Simulation summary

[r2SCAN] Fe2NiRh (I4/mmm): unit cell volume (Z = 2) = 99.76 Å³
[LDA] Ga2S2Se (I41md): cell volume = 473.9 Å³, number of atoms in the cell = 20